Simulation summary

r2SCAN gives Zn3GaRhO6 (space group R3m, rhombohedral) (remark: signs depend on the cell's orientation) a r51^ion of -0.04 pm/V, a r13^ion of -0.07 pm/V, a r33^ion of -0.42 pm/V and a r22^ion of -0.14 pm/V.
r2SCAN predicts that ZnBeSe2 (space group I-42d, tetragonal) (remark: signs depend on the cell's orientation) has a r63^ion of 0.00 pm/V and a r41^ion of 0.26 pm/V.